lanthanum(III) tungstate [No. 15] by HSE -> maximum directional lattice thermal conductivity κ_lat at room temperature (BTE with HSE06 force constants) 2.09 W/m-K
Mg4TiN4 [No. 2] by HSE -> maximum directional lattice thermal conductivity κ_lat at room temperature (BTE with HSE06 force constants) 14.50 W/m-K, increase in lattice thermal conductivity on isotopic purification at room temperature (HSE06) 2.28 %
LaMoO3 [No. 62], temperature: 300 by HSE (remark: without scattering by spins) -> maximum directional lattice thermal conductivity κ_lat at room temperature (BTE with HSE06 force constants) 5.53 W/m-K, isotropic average of κl at room temperature in the absence of isotopic disorder (HSE06 Boltzmann transport calculation) 5.21 W/m-K, κL along a at room temperature (HSE06, BTE) 5.24 W/m-K, lattice thermal conductivity along the b axis at room temperature from the Boltzmann transport equation with HSE06 4.72 W/m-K, lattice part of the thermal conductivity parallel to c at room temperature (Boltzmann transport theory, HSE06 hybrid DFT) 5.53 W/m-K
alpha-zinc pyrovanadate, temperature: 300 by HSE -> maximum directional lattice thermal conductivity κ_lat at room temperature (BTE with HSE06 force constants) 3.31 W/m-K, isotropic average of κl at room temperature in the absence of isotopic disorder (HSE06 Boltzmann transport calculation) 2.85 W/m-K, proportion of heat-carrying phonon scattering due to 4-phonon interactions at room temperature (Peierls-Boltzmann equation, HSE06 hybrid functional) 23.5 %, phonon MFP at 50% of cumulative κL at room temperature from the HSE06 Boltzmann transport equation 28.2 nm, κL along a at room temperature (HSE06, BTE) 2.82 W/m-K, lattice thermal conductivity along the b axis at room temperature from the Boltzmann transport equation with HSE06 2.41 W/m-K
Mg2Ga2Te5 [C2], temperature: 300, grain: 50 by HSE -> maximum directional lattice thermal conductivity κ_lat at room temperature (BTE with HSE06 force constants) 5.05 W/m-K, isotropic average of κl at room temperature in the absence of isotopic disorder (HSE06 Boltzmann transport calculation) 3.90 W/m-K, proportion of heat-carrying phonon scattering due to 4-phonon interactions at room temperature (Peierls-Boltzmann equation, HSE06 hybrid functional) 9.4 %, phonon MFP at 50% of cumulative κL at room temperature from the HSE06 Boltzmann transport equation 87.5 nm, κL along a at room temperature (HSE06, BTE) 4.75 W/m-K, lattice thermal conductivity along the b axis at room temperature from the Boltzmann transport equation with HSE06 3.59 W/m-K
Hg2BeTe3 [No. 36], temperature: 300 by HSE -> maximum directional lattice thermal conductivity κ_lat at room temperature (BTE with HSE06 force constants) 1.44 W/m-K, isotropic average of κl at room temperature in the absence of isotopic disorder (HSE06 Boltzmann transport calculation) 1.25 W/m-K, proportion of heat-carrying phonon scattering due to 4-phonon interactions at room temperature (Peierls-Boltzmann equation, HSE06 hybrid functional) 23.8 %, phonon MFP at 50% of cumulative κL at room temperature from the HSE06 Boltzmann transport equation 113.2 nm, κL along a at room temperature (HSE06, BTE) 1.12 W/m-K, lattice thermal conductivity along the b axis at room temperature from the Boltzmann transport equation with HSE06 1.20 W/m-K
calcium tantalum oxynitride [No. 26] by HSE -> maximum directional lattice thermal conductivity κ_lat at room temperature (BTE with HSE06 force constants) 4.06 W/m-K
Sc4Ti3O12 [No. 2] by HSE -> maximum directional lattice thermal conductivity κ_lat at room temperature (BTE with HSE06 force constants) 3.66 W/m-K